formula	symmetry	method	volume [Å³/atom]
Ba5LaO6	C2/m	r2SCAN meta-GGA	20.4
RbK4AuAs2	R-3m, no. 166	HSE06 hybrid DFT	33.1
ScNbNi2Sn2	R3m, no. 160	r2SCAN meta-GGA	18.2
V12IrGe3	Pmmm, no. 47	r2SCAN meta-GGA	13.3
PbEu2S3	P-3m1, no. 164	r²SCAN+rVV10	25.6
SrNbNO2	Ima2, no. 46	vdW-DF	14.2
Au2SiSb	R-3m	r2SCAN meta-GGA	20.2
C3IN	P21/m	DFT-LDA	19.4